Compound; Space group; Functional; Result
S₂As₂O₉; P2₁/c; rVV10; cell volume V (52 atoms) 721.7 Å³
BiRhSe; P2₁3; revTPSS; "cell volume 249.4 Å³; number of formula units Z 4"
ordered Hf₀.₅Zr₀.₅Ag; P4mm; vdW-DF3-opt2; "conventional cell volume 77.60 Å³; number of atoms in the cell 4"
ZnY₂Te; R3̄m; r2SCAN+rVV10; "volume of the conventional unit cell (hexagonal axes) 324.5 Å³; number of atoms in the cell 12; volume per atom 27.04 Å³"
SnCdP₂Se₆; P2₁; r²SCAN; "unit cell volume 543.4 Å³; number of formula units Z 2; volume per atom 27.17 Å³"
GaInS2; R3m; PBEsol; "unit-cell volume (hexagonal axes) 239.4 Å³; number of formula units Z 3"
TiNi₃Te₅; P6₃/mmc; r2SCAN+rVV10; conventional cell volume (18 atoms) 421.4 Å³
GaPO₄; I4̄; r²SCAN; volume of the unit cell (Z = 2) 178.4 Å³